{"formula": "Nb2WC2", "sg": "R3m", "xc": "PBEsol+DMFT", "electronic heat capacity coefficient γ [mJ/(mol K²)]": 6.385}
{"formula": "BiZrTh", "sg": "I4/mmm, tetragonal", "xc": "r2SCAN+rVV10, harmonic, at constant volume", "harmonic heat capacity at 298 K by r2SCAN [J/(mol K)]": 72.9}